Simulation summary

## Ba2UVS6 (Fm-3m, no. 225)
DFT-r2SCAN results
cell volume: 980.8 Å³
number of formula units Z: 4

## Au2HgGeS3Se (Cm, no. 8)
PBE0-1/3 results
remark: doubtful: it relaxed to a cell whose proportions differ from the given one's by over 8%
cell volume (Z = 2): 397.4 Å³

## elemental antimony (Fm-3m, no. 225)
DFT-PBEsol results
cell volume (4 atoms): 104.2 Å³

## Y3C2Br (P-3m1)
PET-OMat-S (machine-learned potential) results
cell volume: 118.7 Å³
number of atoms in the cell: 6

## ScIrSb (P-62m, no. 189)
DFT (LDA) results
cell volume: 165.0 Å³
number of formula units Z: 3
volume per atom: 18.33 Å³

## Mn2Co2N (P4/mmm, no. 123)
DFT-r2SCAN results
cell volume: 57.00 Å³
number of formula units Z: 1

## ordered Ba0.5Sr0.5PbO3 (Imm2, no. 44)
DFT-r2SCAN results
cell volume (20 atoms): 306.5 Å³
volume per atom: 15.32 Å³

## Cu2HgPbSSe3 (Cm, no. 8)
DFT-PBEsol results
cell volume: 384.9 Å³
number of atoms in the cell: 16

## MgHg6Se5Te2 (R3m)
PET-OMAD-S+D3(BJ) (machine-learned potential) results
cell volume (hexagonal axes): 1223 Å³
number of formula units Z: 3

## Nd3(OH)9·4H2O (Pm, no. 6)
r²SCAN+rVV10 results
cell volume: 281.2 Å³
number of atoms in the cell: 33

## SrCaS4 (P2/c)
MACE-MPA-0 (machine-learned potential) results
cell volume: 299.9 Å³
number of formula units Z: 2

## RbLiHfO3 (C2/c, no. 15)
DFT-r2SCAN results
cell volume: 359.3 Å³
number of atoms in the cell: 24

## Nd2Rh2Al (C2/c, no. 15)
DFT-r2SCAN results
cell volume (20 atoms): 429.6 Å³

## Au2In3Sn (R3m, no. 160)
DFT-PBEsol results
cell volume (hexagonal axes): 425.3 Å³
number of formula units Z: 3

## KRb3Cl4F4 (Amm2, no. 38)
DFT-r2SCAN results
cell volume: 577.8 Å³
number of formula units Z: 2
volume per atom: 24.07 Å³

## Mn2HfWO8 (Cmmm, no. 65)
DFT-PBEsol results
cell volume (24 atoms): 270.1 Å³
volume per atom: 11.26 Å³

## Tl4ZnHgSn2S8 (P2, no. 3)
DFT-r2SCAN results
cell volume: 440.7 Å³
number of formula units Z: 1
volume per atom: 27.54 Å³

## PdSnS4 (P-1, no. 2)
DFT (LDA) results
cell volume (6 atoms): 114.8 Å³

## Y3Ir2PtIn2Sn (Amm2, no. 38)
DFT-r2SCAN results
cell volume (Z = 2): 383.6 Å³

## NiAl2 (Immm)
DFT-PBE results
cell volume: 81.09 Å³
number of atoms in the cell: 6

## Zr5Rh3 (P63/mcm, no. 193)
DFT-r2SCAN results
cell volume (16 atoms): 307.7 Å³

## Fe5Al2 (R-3m, no. 166)
MEAM (force field) results
cell volume (hexagonal axes): 254.2 Å³
number of atoms in the cell: 21
volume per atom: 12.11 Å³

## MgIr4Al3 (Im-3m, no. 229)
DFT-r2SCAN results
cell volume: 217.6 Å³
number of formula units Z: 2

## LiGaSe2 (I-42d)
r²SCAN+rVV10 results
cell volume: 367.5 Å³
number of formula units Z: 4

## ZrRu (Cmcm, no. 63)
DFT-PBEsol results
cell volume: 275.1 Å³
number of formula units Z: 8

## Li2TeSeO6F2 (Cm, no. 8)
r²SCAN+D3(BJ) results
cell volume: 332.5 Å³
number of formula units Z: 2

## NdZrSb (I4/mmm)
DFT-r2SCAN results
cell volume: 324.1 Å³
number of formula units Z: 4

## CuAl2O4 (Fd-3m)
r²SCAN+D3(BJ) results
cell volume (Z = 8): 521.0 Å³
volume per atom: 9.304 Å³

## AgTeO3 (P21/m, no. 11)
DFT-r2SCAN results
cell volume (20 atoms): 276.6 Å³

## Nb4Pd4Si3Ge (Pm)
DFT-PBEsol results
cell volume: 180.0 Å³
number of formula units Z: 1

## RbB3O5 (C2)
DFT-r2SCAN results
cell volume (Z = 2): 212.8 Å³

## hcp titanium
PET-OMAD-S (machine-learned potential) results
cell volume (2 atoms): 33.42 Å³